DFT results

r²SCAN+rVV10 with HSE06 band edges run on monoclinic Rb₃Ac₂BiS₆ in C2/m, monoclinic, Ni_Bi finished: (+2/+3) level relative to the valence band maximum = 0.26 eV, (+2/+3) level's depth below the conduction band minimum = 3.50 eV, (-2/-1) level relative to the valence band maximum = 2.24 eV, (-2/-1) level's depth below the conduction band minimum = 1.52 eV, (-3/-2) level relative to the valence band maximum = 3.48 eV, (-3/-2) level's depth below the conduction band minimum = 0.28 eV
DD-RSH-CAM run on Ca2Pb in Pnma, In on Pb's site finished: (-1/0) level relative to the valence band maximum = 0.00 eV, (-1/0) level's depth below the conduction band minimum = 0.27 eV
r²SCAN+rVV10 with HSE06 band edges run on Ba2CaAl2P4 in C2/m, Mg on Al's site finished: (-1/0) level relative to the valence band maximum = 0.04 eV, (-1/0) level's depth below the conduction band minimum = 0.97 eV
r²SCAN+rVV10 with HSE06 band edges run on trigonal Sc₂CF₂ in P3̄m1, trigonal, V_F finished: (0/+1) level relative to the valence band maximum = 1.83 eV, (0/+1) level's depth below the conduction band minimum = 0.02 eV
PBE0 run on wurtzite BeO, nearest-neighbor V_Be–V_Be pair (remark: v_Be–v_Be(-3) may not be converged; v_Be–v_Be(-4) may not be converged; v_Be–v_Be can rearrange into a lower defect) finished: (-4/-3) level relative to the valence band maximum = 4.62 eV
r²SCAN with HSE06 band edges run on Ag2W2O7 in P-1, S on O's site, site 2i at 0.17 0.51 0.7 finished: (+1/+2) level relative to the valence band maximum = 0.37 eV, (+1/+2) level's depth below the conduction band minimum = 2.48 eV, (0/+1) level relative to the valence band maximum = 0.45 eV, (0/+1) level's depth below the conduction band minimum = 2.41 eV
r²SCAN with HSE06 band edges run on LaAgOTe in P4/nmm, La on Ag's site finished: (+1/+2) level relative to the valence band maximum = 1.32 eV, (+1/+2) level's depth below the conduction band minimum = 1.07 eV, (0/+1) level relative to the valence band maximum = 1.58 eV, (0/+1) level's depth below the conduction band minimum = 0.82 eV, (-1/0) level relative to the valence band maximum = 1.65 eV, (-1/0) level's depth below the conduction band minimum = 0.75 eV
DD-RSH-CAM run on hexagonal BN, K_B finished: (0/+1) level relative to the valence band maximum = 1.53 eV, (0/+1) level's depth below the conduction band minimum = 5.21 eV, (-1/0) level relative to the valence band maximum = 3.08 eV, (-1/0) level's depth below the conduction band minimum = 3.66 eV, (-2/-1) level relative to the valence band maximum = 4.41 eV, (-2/-1) level's depth below the conduction band minimum = 2.33 eV